DFT results

crystal  symmetry  theory  remark  result
B2 MoW  Pm-3m  MS2  -  unit cell volume (2 atoms) 31.07 Å³; volume per atom 15.53 Å³
VCu<sub>3</sub>SSe<sub>3</sub>  R3m  HSE06  -  unit cell volume (hexagonal axes, Z = 3) 529.6 Å³
Cu2AlInTe4  I-4  LDA  -  volume of the conventional unit cell (16 atoms) 437.4 Å³
zinc-blende ZnSe  F-43m  PBEsol  -  conventional cell volume (Z = 4) 179.2 Å³; volume per atom 22.40 Å³
B2 AlNi  Pm-3m  r2SCAN  -  unit cell volume (2 atoms) 23.48 Å³
Nd<sub>2</sub>C<sub>2</sub>S  C2/c  HSE06  -  unit-cell volume (Z = 4) 385.4 Å³; volume per atom 19.27 Å³
PbCuNd  P6<sub>3</sub>/mmc  SevenNet-0 (machine-learned potential)  not the ground state  unit cell volume (6 atoms) 148.1 Å³
TcCa<sub>2</sub>N<sub>3</sub>  C2/c  r2SCAN  -  unit cell volume 670.1 Å³; number of formula units Z 8
CoCs<sub>3</sub>S<sub>3</sub>  C2/c  r2SCAN  -  unit cell volume (28 atoms) 1030 Å³
CsAgAu2S2  C2/m  r2SCAN  -  conventional cell volume 363.5 Å³; number of formula units Z 2
CdIn4Sb4S  R3m  r2SCAN  -  volume of the conventional unit cell (hexagonal axes, Z = 3) 1002 Å³
VCa<sub>2</sub>O<sub>4</sub>  I4/mmm  PBEsol  -  cell volume V 163.0 Å³; number of formula units Z 2
Ge<sub>4</sub>Te<sub>3</sub>S  R-3m  r2SCAN+rVV10  -  volume of the unit cell (hexagonal axes) 1290 Å³; number of formula units Z 6
HgY<sub>2</sub>P<sub>2</sub>Br<sub>2</sub>  R3m  LDA  -  volume of the unit cell (hexagonal axes, Z = 6) 1157 Å³
BeScSi  P6<sub>3</sub>/mmc  r2SCAN  -  unit cell volume 90.30 Å³; number of formula units Z 2; volume per atom 15.05 Å³
YGe  P2<sub>1</sub>/m  PBEsol  -  cell volume 88.09 Å³; number of atoms in the cell 4
Al<sub>2</sub>GaN<sub>2</sub>As  I-4m2  r2SCAN  -  unit cell volume 169.5 Å³; number of formula units Z 2; volume per atom 14.12 Å³
ReHfSe<sub>2</sub>Te<sub>2</sub>  P-6m2  BEEF-vdW  -  volume of the conventional unit cell (Z = 1) 159.8 Å³
MnSc<sub>3</sub>BC<sub>3</sub>  Cm  PBE  -  unit cell volume (16 atoms) 189.0 Å³
HgK<sub>2</sub>F<sub>5</sub>  P4/mmm  r2SCAN+SOC  -  cell volume 154.7 Å³; number of formula units Z 1
NbTe<sub>2</sub>  R3m  r2SCAN+rVV10  -  unit-cell volume (hexagonal axes) 244.0 Å³; number of atoms in the cell 9; volume per atom 27.11 Å³
L12 Pd<sub>3</sub>Fe  -  r2SCAN  -  conventional cell volume 57.54 Å³; number of formula units Z 1
Pt<sub>2</sub>Se  Pm-3n  r2SCAN+rVV10  -  unit cell volume 358.6 Å³; number of formula units Z 6
Sc<sub>3</sub>InN<sub>4</sub>  P-6m2  r2SCAN  -  conventional cell volume (8 atoms) 109.8 Å³